Calculated properties

Task: estimate the r2SCAN+rVV10 result for InHf3N2 [P63/mmc].
Answer: volume of the conventional unit cell (12 atoms) 178.1 Å³